{"compound": "ZnMnF6", "space_group": "R-3, no. 148", "method": "r²SCAN+U", "net magnetization [μB/atom]": 0.38, "measured": "saturation moment per atom 0.359 μB (LiSbF6 type, 4.2 K, magnetization vs 1/H)"}
{"compound": "Ti4VPd3(110) surface", "space_group": "P4/mmm, no. 123", "system": "4.1 Å thick layer", "method": "PBEsol", "net magnetization [μB/atom]": 0.19}